Within SevenNet-l3i5 (machine-learned potential), Nb5W4Co (space group P4/mmm) (remark: not the ground state) is found to have a cell volume (10 atoms) of 167.0 Å³ and a volume per atom of 16.70 Å³.
Within PET-OMat-S (machine-learned potential), TaNbC₂ (space group P6̄) is found to have a cell volume of 147.5 Å³ and a number of atoms in the cell of 12.
hexagonal BaTiO₃ (space group P6₃/mmc) was studied in r2SCAN, where its cell volume equals 396.3 Å³ and its number of formula units Z equals 6.
Within r2SCAN, In3Ga2N5 (space group Imm2) is found to have a cell volume (20 atoms) of 275.6 Å³.
Within rev-vdW-DF2, Ge7Sb2Se10 (space group Cm) is found to have a cell volume (38 atoms) of 913.5 Å³.
Cu6AlPb (space group Pmm2) was studied in optB88-vdW, where its cell volume (Z = 1) equals 113.7 Å³.
chalcopyrite ZnSnN2 (space group I-42d) was studied in r2SCAN, where its cell volume equals 215.8 Å³, its number of formula units Z equals 4 and its volume per atom equals 13.49 Å³.
Within WC, MgMnAu2 (space group Fm-3m) is found to have a cell volume of 264.3 Å³ and a number of atoms in the cell of 16.
Within PBEsol, Na₂AlI₃ (space group Immm) is found to have a cell volume of 401.4 Å³ and a number of atoms in the cell of 12.
AuScSnS₃ (space group Pnma) was studied in r2SCAN, where its cell volume (Z = 4) equals 535.7 Å³.
Cu₂SiSe₂S (space group Cmc2₁) was studied in PBEsol, where its cell volume equals 459.2 Å³, its number of atoms in the cell equals 24 and its volume per atom equals 19.13 Å³.
Within r2SCAN, Sc₃Ni₂Ga₇ (space group Cmmm) is found to have a cell volume (24 atoms) of 397.4 Å³ and a volume per atom of 16.56 Å³.
Zr₄V₃CrAs₄ (space group P2₁/m) was studied in r2SCAN, where its cell volume equals 402.2 Å³ and its number of atoms in the cell equals 24.
Ca₂OBrF (space group C2/m) was studied in r2SCAN, where its cell volume (20 atoms) equals 391.8 Å³.
LiNbF₆ (space group R3̄) was studied in r2SCAN+rVV10, where its cell volume (hexagonal axes, Z = 3) equals 295.9 Å³.
La₂PbSe (space group I4₁/amd) was studied in r2SCAN+rVV10, where its cell volume (Z = 4) equals 516.8 Å³.